First-principles data

Compound, Space group, Functional, Shear modulus [GPa], Young's modulus [GPa]
cadmium tetrabromoaluminate, Pc, r2SCAN+rVV10, 8, 19